First-principles data

Q: What does r2SCAN meta-GGA give for tetragonal CoNi3Si8 [I4/mmm, No. 139]?
A: The magnetic moment is 0.00 μB per atom.

Q: What does r2SCAN meta-GGA give for cubic ScAg3Hg4 [Im-3m, No. 229]?
A: The magnetic moment is 0.00 μB per atom.